DFT results

- Bi₂InS₄F (space group C2/m): r2SCAN+rVV10 (remark: has imaginary modes) minimum phonon frequency (negative if imaginary) -105 cm⁻¹, frequency of the highest phonon mode 347 cm⁻¹
- InSnSe₃ (space group P1̄), electron carriers: HSE06 with spin–orbit coupling maximum power factor divided by relaxation time at 300 K 0.031 ×10¹⁰ W/(m K² s), maximum power factor divided by relaxation time at 600 K 0.17 ×10¹⁰ W/(m K² s), maximum power factor divided by relaxation time at 900 K 0.33 ×10¹⁰ W/(m K² s)